Computed values

TiVMoN₃ [P-62c] by r²SCAN -> formation energy -1.27 eV per atom
SbCl3F2 [I-4] by r2SCAN+SOC -> valence-band spin splitting 0.00 meV, magnitude of the conduction-band spin splitting 0.00 meV
CsK₃Li₁₂Si₄O₁₆ [I4/m] by r²SCAN -> ρ_calc 2.91 g cm⁻³, E_coh 4.88 eV per atom
TiBe₃O [P3] by r²SCAN (remark: the magnetic order is undecided) -> largest atom-resolved magnetic moment 0.91 Bohr magnetons, magnetization 0.29 T, spin polarization ratio at the Fermi energy (absolute value) 27 %, ferromagnetic stabilization energy relative to the lowest competing magnetic order 0.0 meV per magnetic atom
cubic Mg₃As₂ [Ia-3], Mg self-interstitial by HSE (remark: further charges may be stable) -> (+1/+2) defect level above the top of the valence band 1.91 eV, (+1/+2) defect level below the bottom of the conduction band 0.14 eV, (0/+1) defect level above the top of the valence band 2.02 eV, (0/+1) defect level below the bottom of the conduction band 0.03 eV
CuAgCdSiSe₂Te₂ [P1] by GGA-PBEsol -> formation energy -0.22 eV per atom
CaLa4Si3O13 [P63] by r²SCAN -> E_above_hull 0.0 meV atom⁻¹, E_coh 6.84 eV per atom, ρ_calc 5.12 g cm⁻³
BaSr₃Pd [I4mm], neutral Sr vacancy (9-fold site), 25-atom supercell by HSE -> density of states N(E) averaged over approximately E_F ± 0.4 eV 0.692 states/eV per atom
Sc₂Fe₃Ge₄ [Fmmm] by r²SCAN -> incompressibility 104 GPa
HfCuAg [P4/nmm] by r²SCAN -> average imaginary part of the interband relative permittivity (800–2500 nm) 25
Mn6(PO4)4·H2O [Cc] by HSE -> calculated direct gap E_g^dir 4.77 eV
LaScS₃ [Pnma] by r²SCAN (remark: without LO-TO splitting) -> highest optical phonon frequency at Γ 357 1/cm